DFT results

r2SCAN+rVV10 predicts that La₄Zn₃Sb₈ (#121) has a wavelength of the dip in R(λ) of 630 nm and a reflectance at the dip of 41 %.